Simulation summary

At the r2SCAN with HSE06 band edges level, interstitial Na in B-Ta2O5 in C2/c (remark: further charges may be stable) shows a zero-phonon line energy E_ZPL for capture of a hole by the defect with charge 0 of 4.48 eV.